Task: estimate the DFT (r2SCAN) result for AcTiAsO2 in Cmcm.
Answer: energy above hull 0.0 meV/atom, cohesive energy 6.13 eV/atom, states at Fermi level 0.011 per eV per atom, unenhanced Sommerfeld coefficient 0.15 mJ/(mol K²), density 7.48 g/cm³ and formation energy with spin-orbit coupling -2.774 eV/atom

Q: What does DFT (r2SCAN) give for CrNi2 in C2/m?
A: The energy above hull is 60 meV/atom, the cohesive energy is 4.20 eV/atom, the states at Fermi level is 1.13 per eV per atom, the unenhanced Sommerfeld coefficient is 8.01 mJ/(mol K²) and the density is 8.36 g/cm³.

Q: What does DFT (r2SCAN) give for La2CoGa10 in I4/mmm?
A: The energy above hull is 0.0 meV/atom, the cohesive energy is 3.65 eV/atom, the states at Fermi level is 0.28 per eV per atom, the unenhanced Sommerfeld coefficient is 8.5 mJ/(mol K²) and the density is 7.00 g/cm³.

Task: estimate the DFT (r2SCAN) result for ScPt2B in P6_222.
Answer: energy above hull 10 meV/atom, cohesive energy 6.40 eV/atom, states at Fermi level 0.16 per eV per atom, unenhanced Sommerfeld coefficient 1.52 mJ/(mol K²), density 12.29 g/cm³ and formation energy with spin-orbit coupling -0.986 eV/atom

Task: estimate the DFT (r2SCAN) result for CrCoNi14 in Amm2.
Answer: energy above hull 49 meV/atom, cohesive energy 4.54 eV/atom, states at Fermi level 1.13 per eV per atom, unenhanced Sommerfeld coefficient 42.7 mJ/(mol K²) and density 9.04 g/cm³

Q: What does DFT (r2SCAN) give for LaPdGa2Si in Imm2?
A: The energy above hull is 16 meV/atom, the cohesive energy is 4.45 eV/atom, the states at Fermi level is 0.24 per eV per atom, the unenhanced Sommerfeld coefficient is 2.90 mJ/(mol K²) and the density is 7.22 g/cm³.

Q: What does DFT (r2SCAN) give for Ca2MgPd3Sn4 in P-4m2?
A: The energy above hull is 81 meV/atom, the cohesive energy is 3.74 eV/atom, the states at Fermi level is 0.45 per eV per atom, the unenhanced Sommerfeld coefficient is 10.7 mJ/(mol K²), the density is 6.51 g/cm³ and the formation energy with spin-orbit coupling is -0.617 eV/atom.

Task: estimate the DFT (r2SCAN) result for CaLaMg4Ir2 in Amm2.
Answer: energy above hull 21 meV/atom, cohesive energy 3.82 eV/atom, states at Fermi level 0.49 per eV per atom, unenhanced Sommerfeld coefficient 9.20 mJ/(mol K²), density 6.08 g/cm³ and formation energy with spin-orbit coupling -0.413 eV/atom

Task: estimate the DFT (r2SCAN) result for Pt2PoO4 in I4_1/a.
Answer: energy above hull 76 meV/atom, cohesive energy 4.23 eV/atom, states at Fermi level 0.27 per eV per atom, unenhanced Sommerfeld coefficient 4.48 mJ/(mol K²), density 12.56 g/cm³ and formation energy with spin-orbit coupling -0.609 eV/atom

Q: What does r2SCAN+U+rVV10 give for Tl2NiI6 in C2/m?
A: The energy above hull is 118 meV/atom, the states at Fermi level is 0.49 per eV per atom, the unenhanced Sommerfeld coefficient is 10.35 mJ/(mol K²), the density is 6.54 g/cm³ and the formation energy with spin-orbit coupling is -0.278 eV/atom.

Task: estimate the DFT (r2SCAN) result for Ca4Zn3Al in R-3m.
Answer: energy above hull 44 meV/atom, cohesive energy 2.27 eV/atom, states at Fermi level 0.65 per eV per atom, unenhanced Sommerfeld coefficient 12.24 mJ/(mol K²) and density 3.21 g/cm³

Q: What does DFT (r2SCAN) give for Cu4AuGe in Imma?
A: The energy above hull is 72 meV/atom, the cohesive energy is 3.77 eV/atom, the states at Fermi level is 0.31 per eV per atom, the unenhanced Sommerfeld coefficient is 4.44 mJ/(mol K²), the density is 10.83 g/cm³ and the formation energy with spin-orbit coupling is 0.039 eV/atom.